At the HSE06 hybrid DFT level, a S-for-N substitution in triclinic C17H16N2 (space group P-1) (2i Wyckoff site with reduced coordinates (0.17, 0.87, 0.19)) shows a transition level above valence band (+1/0) of 0.84 eV, a transition level below conduction band (+1/0) of 2.74 eV, a transition level above valence band (0/-1) of 3.37 eV and a transition level below conduction band (0/-1) of 0.21 eV.
At the HSE06 with spin–orbit coupling level, orthorhombic dicalcium stannide shows a undoped conductivity over relaxation time (a, 300 K) of 0.0016 ×10¹⁸ per Ω m s, a undoped conductivity over relaxation time (a, 600 K) of 0.19 ×10¹⁸ per Ω m s, a undoped conductivity over relaxation time (a, 900 K) of 1.2 ×10¹⁸ per Ω m s, a undoped conductivity over relaxation time (b, 300 K) of 0.0013 ×10¹⁸ per Ω m s, a undoped conductivity over relaxation time (b, 600 K) of 0.13 ×10¹⁸ per Ω m s and a undoped conductivity over relaxation time (b, 900 K) of 0.76 ×10¹⁸ per Ω m s.
At the r2SCAN+rVV10 with HSE06 band edges level, F-43m AlSb(110) on Pca21 HfO2(110) shows a valence offset (film less substrate) of 4.29 eV and a conduction offset (film less substrate) of -0.199 eV.
According to r2SCAN+rVV10, a film of cubic Au(110) on cubic BeTe(110) has a shortest distance across of 2.29 Å and an interface dipole of 0.394 eV.
At the r2SCAN meta-GGA level, monoclinic Au5Cu2Zn2 (space group C2/m) shows a field gradient Vzz (Cu) of -1.51 ×10²¹ V/m², a field gradient's asymmetry (Cu) of 0.10, a quadrupole coupling size (Cu) of 8.02 MHz, a highest NQR line (Cu) of 4.02 MHz, a field gradient Vzz (Zn) of 2.84 ×10²¹ V/m² and a field gradient's asymmetry (Zn) of 0.14.
At the r2SCAN meta-GGA level, Pt2Ag3Zn4 (space group C2/m) shows an absorption of a small sphere in water (400 to 700 nm) of 30 μm²/μm³ and an absorption of a small sphere in water (700 to 1350 nm) of 2.6 μm²/μm³.
According to r2SCAN meta-GGA, orthorhombic Au7YZn5 (space group Imm2) has a nearest neighbours (Zn–Zn) of 2.60 Å, a nearest neighbours (Au–Zn) of 2.62 Å and a nearest neighbours (Y–Au) of 3.02 Å.
According to r2SCAN with HSE06 band edges, a Hf antisite on the Ca site in cubic Ca6HfO8 (space group Fm-3m) (at the defect's most favorable μ limit) has a formation energy with Fermi level at valence band top (charge +2) of -7.85 eV, a formation energy with Fermi level at valence band top (charge +1) of -2.83 eV, a formation energy with Fermi level at valence band top (charge 0) of 2.55 eV, a formation energy with Fermi level at valence band top (charge -1) of 8.20 eV and a formation energy with Fermi level at valence band top (charge -2) of 14.56 eV.
At the r2SCAN meta-GGA level, the (010) surface of La4O4Se2S (space group Amm2) (ending in S (out of La4O4Se2S) over La4O4S (out of La4O4Se2S) and La4O4Se2S, from the bulk band edges) shows a surface electron affinity of 3.0 eV.
According to r2SCAN+rVV10, orthorhombic FrO2PtRb2 (space group Pnnm) has a formation energy of -1.1 eV per atom.
At the HSEsol level, MgLu2HfO6 (space group R-3) shows a volume of 12 Å³ per atom.
At the r2SCAN and r2SCAN+rVV10 level, monoclinic NbOI3 (niobium oxytriiodide) (space group C2) shows a refractive indices for light polarised (along b) of 2.470, a refractive indices for light polarised (at θ = 57° from z and φ = 0° from x) of 2.577 and a refractive indices for light polarised (at θ = 33° from z and φ = 180° from x) of 2.600.